cherepanovite (rhodium monoarsenide) | DFT (r2SCAN) | Im ε<sub>inter</sub> at ħω = 0.5 eV: 43 | Im ε<sub>inter</sub> at ħω = 0.75 eV: 36 | Im ε<sub>inter</sub> at ħω = 1 eV: 25 | Im ε<sub>inter</sub> at ħω = 1.25 eV: 18 | Im ε<sub>inter</sub> at ħω = 1.5 eV: 18 | Im ε<sub>inter</sub> at ħω = 2 eV: 23
tetragonal Hf<sub>2</sub>Au<sub>2</sub>In (No. 136) | DFT (r2SCAN) | Im ε<sub>inter</sub> at ħω = 3 eV: 14 | Im ε<sub>inter</sub> at ħω = 5 eV: 8.2
La3RuAl3Sn2 (P-62m) | DFT (r2SCAN) | Im ε<sub>inter</sub> at ħω = 0.5 eV: 23 | Im ε<sub>inter</sub> at ħω = 0.75 eV: 21 | Im ε<sub>inter</sub> at ħω = 1 eV: 21 | Im ε<sub>inter</sub> at ħω = 1.25 eV: 22 | Im ε<sub>inter</sub> at ħω = 1.5 eV: 18 | Im ε<sub>inter</sub> at ħω = 2 eV: 22
tetragonal Sr<sub>2</sub>Ir<sub>4</sub>ZnSn<sub>3</sub> (No. 115) | DFT (r2SCAN) | Im ε<sub>inter</sub> at ħω = 3 eV: 9.3 | Im ε<sub>inter</sub> at ħω = 5 eV: 4.8
rhombohedral Hf<sub>5</sub>In<sub>2</sub>C<sub>3</sub> (No. 166) | DFT (r2SCAN) | Im ε<sub>inter</sub> at ħω = 0.5 eV: 32 | Im ε<sub>inter</sub> at ħω = 0.75 eV: 26 | Im ε<sub>inter</sub> at ħω = 1 eV: 21 | Im ε<sub>inter</sub> at ħω = 1.25 eV: 18 | Im ε<sub>inter</sub> at ħω = 1.5 eV: 17 | Im ε<sub>inter</sub> at ħω = 2 eV: 18
Ag4Zn5Ga (P4/mmm) | DFT (r2SCAN) | Im ε<sub>inter</sub> at ħω = 0.5 eV: 58 | Im ε<sub>inter</sub> at ħω = 0.75 eV: 37 | Im ε<sub>inter</sub> at ħω = 1 eV: 46 | Im ε<sub>inter</sub> at ħω = 1.25 eV: 39 | Im ε<sub>inter</sub> at ħω = 1.5 eV: 26 | Im ε<sub>inter</sub> at ħω = 2 eV: 14
HfZr2 (Cmcm) | DFT (r2SCAN) | Im ε<sub>inter</sub> at ħω = 3 eV: 17 | Im ε<sub>inter</sub> at ħω = 5 eV: 7.8
cubic Au<sub>4</sub>InBi (No. 216) | DFT (r2SCAN) | Im ε<sub>inter</sub> at ħω = 3 eV: 16 | Im ε<sub>inter</sub> at ħω = 5 eV: 6.4
orthorhombic La<sub>3</sub>Pd<sub>2</sub>Zn<sub>2</sub>Ge<sub>4</sub> (No. 71) | DFT (r2SCAN) | Im ε<sub>inter</sub> at ħω = 3 eV: 14 | Im ε<sub>inter</sub> at ħω = 5 eV: 8.7
MgZrSn (Pnma) | DFT (r2SCAN) | Im ε<sub>inter</sub> at ħω = 3 eV: 17 | Im ε<sub>inter</sub> at ħω = 5 eV: 13
orthorhombic Sc<sub>6</sub>IrPd<sub>5</sub> (No. 65) | DFT (r2SCAN) | Im ε<sub>inter</sub> at ħω = 0.5 eV: 48 | Im ε<sub>inter</sub> at ħω = 0.75 eV: 24 | Im ε<sub>inter</sub> at ħω = 1 eV: 20 | Im ε<sub>inter</sub> at ħω = 1.25 eV: 11 | Im ε<sub>inter</sub> at ħω = 1.5 eV: 7.9 | Im ε<sub>inter</sub> at ħω = 2 eV: 6.2
rhombohedral Ca<sub>2</sub>Al<sub>7</sub> (No. 166) | DFT (r2SCAN) | Im ε<sub>inter</sub> at ħω = 3 eV: 15 | Im ε<sub>inter</sub> at ħω = 5 eV: 3.4
SrCaAuSi3 (Fmmm) | DFT (r2SCAN) | Im ε<sub>inter</sub> at ħω = 3 eV: 13 | Im ε<sub>inter</sub> at ħω = 5 eV: 6.9
Mo2P (P21/m) | DFT (r2SCAN) | Im ε<sub>inter</sub> at ħω = 0.5 eV: 51 | Im ε<sub>inter</sub> at ħω = 0.75 eV: 32 | Im ε<sub>inter</sub> at ħω = 1 eV: 25 | Im ε<sub>inter</sub> at ħω = 1.25 eV: 28 | Im ε<sub>inter</sub> at ħω = 1.5 eV: 31 | Im ε<sub>inter</sub> at ħω = 2 eV: 33
ScRh4ZnGa2 (P4/mmm) | DFT (r2SCAN) | Im ε<sub>inter</sub> at ħω = 3 eV: 15 | Im ε<sub>inter</sub> at ħω = 5 eV: 9.4
tetragonal FeCoAl<sub>2</sub> (No. 123) | DFT (r2SCAN) | Im ε<sub>inter</sub> at ħω = 3 eV: 10 | Im ε<sub>inter</sub> at ħω = 5 eV: 8.5
orthorhombic SrCu<sub>2</sub>Al<sub>5</sub> (No. 71) | DFT (r2SCAN) | Im ε<sub>inter</sub> at ħω = 3 eV: 21 | Im ε<sub>inter</sub> at ħω = 5 eV: 4.1
trigonal Sc<sub>3</sub>AgZn<sub>8</sub> (No. 156) | DFT (r2SCAN) | Im ε<sub>inter</sub> at ħω = 0.5 eV: 80 | Im ε<sub>inter</sub> at ħω = 0.75 eV: 56 | Im ε<sub>inter</sub> at ħω = 1 eV: 44 | Im ε<sub>inter</sub> at ħω = 1.25 eV: 33 | Im ε<sub>inter</sub> at ħω = 1.5 eV: 31 | Im ε<sub>inter</sub> at ħω = 2 eV: 17
orthorhombic CsPb<sub>2</sub>F<sub>7</sub> (No. 65) | DFT (r2SCAN) | Im ε<sub>inter</sub> at ħω = 0.5 eV: 3.1 | Im ε<sub>inter</sub> at ħω = 0.75 eV: 4.7 | Im ε<sub>inter</sub> at ħω = 1 eV: 1.3 | Im ε<sub>inter</sub> at ħω = 1.25 eV: 0.62 | Im ε<sub>inter</sub> at ħω = 1.5 eV: 0.37 | Im ε<sub>inter</sub> at ħω = 2 eV: 0.08
tetragonal BaIn<sub>8</sub> (No. 139) | DFT (r2SCAN) | Im ε<sub>inter</sub> at ħω = 0.5 eV: 106 | Im ε<sub>inter</sub> at ħω = 0.75 eV: 82 | Im ε<sub>inter</sub> at ħω = 1 eV: 71 | Im ε<sub>inter</sub> at ħω = 1.25 eV: 66 | Im ε<sub>inter</sub> at ħω = 1.5 eV: 54 | Im ε<sub>inter</sub> at ħω = 2 eV: 27
monoclinic Hf<sub>3</sub>CuSi<sub>3</sub> (No. 12) | DFT (r2SCAN) | Im ε<sub>inter</sub> at ħω = 0.5 eV: 45 | Im ε<sub>inter</sub> at ħω = 0.75 eV: 36 | Im ε<sub>inter</sub> at ħω = 1 eV: 32 | Im ε<sub>inter</sub> at ħω = 1.25 eV: 27 | Im ε<sub>inter</sub> at ħω = 1.5 eV: 25 | Im ε<sub>inter</sub> at ħω = 2 eV: 21
tetragonal NbMo<sub>14</sub>Cr (No. 123) | DFT (r2SCAN) | Im ε<sub>inter</sub> at ħω = 0.5 eV: 26 | Im ε<sub>inter</sub> at ħω = 0.75 eV: 21 | Im ε<sub>inter</sub> at ħω = 1 eV: 22 | Im ε<sub>inter</sub> at ħω = 1.25 eV: 23 | Im ε<sub>inter</sub> at ħω = 1.5 eV: 29 | Im ε<sub>inter</sub> at ħω = 2 eV: 33
orthorhombic Zr<sub>2</sub>TaRh<sub>3</sub> (No. 71) | DFT (r2SCAN) | Im ε<sub>inter</sub> at ħω = 3 eV: 17 | Im ε<sub>inter</sub> at ħω = 5 eV: 15
hexagonal HfAuZn (No. 194) | DFT (r2SCAN) | Im ε<sub>inter</sub> at ħω = 3 eV: 12 | Im ε<sub>inter</sub> at ħω = 5 eV: 8.2